DFT results

crystal & space group & functional & remark & result \\
\hline
L12 Mn$_3$Ir & - & revTPSS & - & volume of the unit cell (Z = 1) 48.64 Å³ \\
Ta5C3As2 & R-3m & HSE06 & - & unit cell volume (hexagonal axes) 400.4 Å³; number of atoms in the cell 30 \\
Mg$_3$Zn$_3$SSe$_2$Te$_3$ & No. 6 & MACE-MPA-0 (machine-learned potential) & - & unit cell volume (Z = 1) 335.4 Å³ \\
ZrPbSi2Ge4 & Pm & SevenNet-l3i5 (machine-learned potential) & doubtful: it relaxed to a cell whose proportions differ from the given one's by over 8% & unit cell volume (16 atoms) 370.8 Å³ \\
NiNbS$_2$ & No. 186 & PBEsol & - & unit cell volume (8 atoms) 121.8 Å³ \\
ordered Rb$_{0.5}$Cs$_{0.5}$IS$_3$ & No. 6 & r2SCAN & - & conventional cell volume 332.7 Å³; number of atoms in the cell 10 \\
CaCe2Os3Si3 & P4/nmm & r2SCAN & - & conventional cell volume 367.9 Å³; number of atoms in the cell 18 \\
MgCdZnO3 & Cm & r2SCAN & - & volume of the conventional unit cell (24 atoms) 316.4 Å³ \\
ZnV2O6 & I4/mmm & r2SCAN & - & cell volume 973.8 Å³; number of formula units Z 4; volume per atom 27.05 Å³ \\
parakeldyshite (Na$_2$ZrSi$_2$O$_7$) & No. 2 & r2SCAN & - & cell volume (Z = 2) 298.3 Å³ \\
Hf$_2$Zr$_3$Rh & No. 166 & PBEsol & - & conventional cell volume (hexagonal axes) 371.2 Å³; number of atoms in the cell 18; volume per atom 20.62 Å³ \\
B2 TiRu & Pm-3m & r2SCAN+rVV10 & - & conventional cell volume 28.77 Å³; number of atoms in the cell 2; volume per atom 14.39 Å³ \\
SbSeI & Pnma & PET-MAD-S 1.6+D3(BJ) (machine-learned potential) & - & volume of the unit cell 383.2 Å³; number of atoms in the cell 12 \\
LiLa$_2$CoO$_6$ & No. 14 & r2SCAN & - & unit-cell volume 222.2 Å³; number of atoms in the cell 20 \\
LaNiB2 & Amm2 & r2SCAN & - & conventional cell volume (Z = 2) 123.7 Å³ \\
GdC$_2$ & No. 139 & RPBE & - & unit cell volume 90.18 Å³; number of formula units Z 2 \\
AcPb$_2$Bi & No. 123 & r2SCAN & - & volume of the unit cell (Z = 1) 130.6 Å³ \\
Hf2SrBaO6 & No. 123 & LDA & - & unit cell volume 136.8 Å³; number of formula units Z 1; volume per atom 13.68 Å³ \\
CuGePS & No. 160 & HSE06 & - & cell volume (hexagonal axes, 12 atoms) 227.0 Å³ \\
Mg10ZnPb & P-62m & PET-OMat-S (machine-learned potential) & - & cell volume V 271.2 Å³; number of atoms in the cell 12; volume per atom 22.60 Å³ \\
In3Ga5P8 & P3m1 & r2SCAN+D3(BJ) & - & unit cell volume 351.5 Å³; number of formula units Z 1 \\
Hg$_2$Pb$_2$SSe$_3$ & No. 156 & r2SCAN & - & unit cell volume 265.9 Å³; number of formula units Z 1; volume per atom 33.24 Å³ \\
FeCoGaSi & No. 216 & r2SCAN & - & unit-cell volume (Z = 4) 176.2 Å³ \\
Y6InSnC2 & Fm-3m & LDA & - & unit-cell volume (40 atoms) 883.5 Å³ \\
TiSi$_3$O$_8$ & No. 65 & PBE & - & volume of the conventional unit cell (Z = 2) 209.3 Å³ \\
Pd2InAl & Fm-3m & rev-vdW-DF2 & - & unit cell volume 260.8 Å³; number of formula units Z 4 \\
CaMg3Se4 & Cm & PBEsol & - & conventional cell volume (16 atoms) 448.3 Å³ \\
In$_4$AlP$_2$As$_3$ & No. 160 & PET-OMat-S (machine-learned potential) & - & conventional cell volume (hexagonal axes) 812.4 Å³; number of formula units Z 3; volume per atom 27.08 Å³ \\
Zr$_2$Ni$_{12}$Si$_7$ & No. 147 & r2SCAN & - & cell volume 256.6 Å³; number of formula units Z 1; volume per atom 12.22 Å³ \\
ZnWN$_2$ & No. 186 & r2SCAN & - & volume of the unit cell (8 atoms) 84.00 Å³ \\
ScHfN$_2$F & No. 187 & PET-MAD-S 1.6 (machine-learned potential) & - & volume of the unit cell 65.21 Å³; number of atoms in the cell 5 \\
1T-HfSe$_2$ & - & rev-vdW-DF2 & - & unit cell volume (3 atoms) 75.72 Å³ \\